DFT results

HSE06 gives potassium neodymium tungstate (space group C2/m, no. 12) a density of 6.72 g/cm³ and an energy above competing phases of -36 meV/atom.

r²SCAN predicts that SrSc2TiS6 (space group Pnma) has a density of 3.21 g/cm³, an energy above competing phases of 33 meV/atom and a cohesive energy of 5.26 eV/atom.

r2SCAN+rVV10 predicts that amorphous Hf55Ta38Si7 oxide (remark: a learned potential made the glass) has a density of 8.260 g/cm³, a Young's modulus of 116.431 GPa, a mean coordination of the cations of 5.984, a mean bond length of 2.035 Å and a formation energy of -3.377 eV/atom.

r²SCAN gives wolframite-type MnMoO4 (space group P2/c) a density of 5.32 g/cm³, an energy above competing phases of -58 meV/atom and a cohesive energy of 5.53 eV/atom. In the lab, MnMoO4 (monoclinic, C2/m) shows a density of 4.05 g/cm³ (298 K).